DFT results

r²SCAN predicts that NaAuF6 in R-3 has a cell volume (hexagonal axes) of 312.2 Å³, a number of atoms in the cell of 24 and a volume per atom of 13.01 Å³.